| formula | symmetry | system | functional | remark | result |
|---|---|---|---|---|---|
| α-quartz GeO2 | - | Si incorporated on the Ge sublattice paired with F incorporated on the O sublattice | HSE | F_O–Si_Ge(-1) has rearranged away from the named sites | net magnetic moment of the defect with charge -1 0 μB |
| La4RhSe3 | Cmmm | - | r²SCAN+rVV10 | - | absorptive part of the interband relative permittivity at 3 eV 7.1; absorptive part of the interband relative permittivity at 5 eV 8.8 |